Computed values

Calculations on C(111) [Fd-3m] on ZnO(0001)A [P6₃mc] with r²SCAN+rVV10 yield a shortest interatomic distance across the interface of 1.35 Å. Calculations on SiO₂(100) [P4₁2₁2] on BaTiO₃(110) [P4mm] with r²SCAN+rVV10 yield a shortest interatomic distance across the interface of 1.60 Å. Calculations on P4/mmm FePt(101) on P312 SrGeTeO6(11-20) with r²SCAN+rVV10 yield a shortest interatomic distance across the interface of 1.87 Å and an interfacial dipole shift of -0.50 eV. With r²SCAN+rVV10, we obtain for Immm Nb3B4(001) on Pnnm FeP2(010) a shortest interatomic distance across the interface of 2.44 Å and an interfacial dipole shift of -1.30 eV. With r²SCAN+rVV10, we obtain for BiAlO₃(11-20) [R3c] on Cu₂GeSe₃(010) [Cc] a shortest interatomic distance across the interface of 1.78 Å. With r²SCAN+rVV10, we obtain for YMg(110) [Pm-3m] on Ga₂AsP(100) [P-4m2] [zincblende (110)] a shortest interatomic distance across the interface of 2.72 Å and an interfacial dipole shift of -0.771 eV. With r²SCAN+rVV10, we obtain for C(0001) [P6₃/mmc] on GeAsSe(001) [Pnna] a shortest interatomic distance across the interface of 3.29 Å and an interfacial dipole shift of -0.17 eV. With r²SCAN+rVV10, we obtain for TiAl(101) [P4/mmm] on Ag₂ZnSiS₄(010) [Pc] a shortest interatomic distance across the interface of 2.52 Å and an interfacial dipole shift of -0.64 eV. Calculations on Ti(10-11) [P6₃/mmc] on InGaP₂(100) [P-4m2] [zincblende (110)] with r²SCAN+rVV10 yield a shortest interatomic distance across the interface of 2.40 Å and an interfacial dipole shift of -0.567 eV. Calculations on Zr₅Al₃C(10-11) [P6₃/mcm] on Se(10-10) [P3₁21] with r²SCAN+rVV10 yield a shortest interatomic distance across the interface of 2.08 Å and an interfacial dipole shift of -1.22 eV. With r²SCAN+rVV10, we obtain for Cu₃TaS₄(110) [P-43m] on Ge(110) [Fd-3m] a shortest interatomic distance across the interface of 2.35 Å. With r²SCAN+rVV10, we obtain for NbP(001) [I4₁md] on MoP(10-10) [P-6m2] a shortest interatomic distance across the interface of 2.50 Å. With r²SCAN+rVV10, we obtain for I4/mmm TiGa3(112) on I-42m NiSi3P4(100) a shortest interatomic distance across the interface of 2.37 Å and an interfacial dipole shift of -1.08 eV. Calculations on Fm-3m Al(111) on Fm-3m PbF2(111) with r²SCAN+rVV10 yield a shortest interatomic distance across the interface of 1.78 Å and an interfacial dipole shift of 0.461 eV. Calculations on Ga₂AsP(001) [P-4m2] [zincblende (100)] on La₄Ti₃O₁₂(10-14) [R-3] with r²SCAN+rVV10 yield a shortest interatomic distance across the interface of 1.86 Å. With r²SCAN+rVV10, we obtain for Co₂AlSi₂(11-20) [P-3m1] on RbN₃(001) [I4/mcm] a shortest interatomic distance across the interface of 1.71 Å and an interfacial dipole shift of 0.69 eV. With r²SCAN+rVV10, we obtain for Fm-3m Al(100) on P21/c HfO2(111) a shortest interatomic distance across the interface of 1.82 Å and an interfacial dipole shift of 0.818 eV. Calculations on Fm-3m Pb(110) on Cmcm Ca3VN3(100) with r²SCAN+rVV10 yield a shortest interatomic distance across the interface of 2.51 Å and an interfacial dipole shift of 1.85 eV. Calculations on Pmmn Ag3Sn(100) on C2/m BaBiO3(001) with r²SCAN+rVV10 yield a shortest interatomic distance across the interface of 2.00 Å and an interfacial dipole shift of 1.13 eV. Calculations on Ta(100) [Im-3m] on TeO₂(101) [P4₁2₁2] with r²SCAN+rVV10 yield a shortest interatomic distance across the interface of 1.93 Å and an interfacial dipole shift of -0.674 eV. With r²SCAN+rVV10, we obtain for Pd₇Se₂(001) [P2₁/c] on LiI(100) [Fm-3m] a shortest interatomic distance across the interface of 2.60 Å and an interfacial dipole shift of 0.85 eV. Calculations on Pm-3m YAg(100) on Aea2 Si2CN4(100) with r²SCAN+rVV10 yield a shortest interatomic distance across the interface of 2.39 Å and an interfacial dipole shift of -0.480 eV. Calculations on YGa₂(0001) [P6/mmm] on PbS(111) [Fm-3m] with r²SCAN+rVV10 yield a shortest interatomic distance across the interface of 2.62 Å. Calculations on Na(110) [Im-3m] on InGaZnO₄(11-20) [R3m] with r²SCAN+rVV10 yield a shortest interatomic distance across the interface of 2.20 Å and an interfacial dipole shift of -0.96 eV.